a tetragonal CuAlS2(110)/TiO2(101) (I41/amd) stack was studied in r2SCAN+rVV10 with HSE06 band edges, where its valence offset (film less substrate) equals 2.47 eV and its conduction offset (film less substrate) equals 2.01 eV.